DFT results

We ran r2SCAN on orthorhombic TiMn₅Co₆ (space group Immm, orthorhombic) and found that its formation energy is -0.22 eV/atom. When triclinic NaPb₂AlF₈ (space group P1̄, triclinic) is calculated with r2SCAN, the formation energy is -3.03 eV/atom.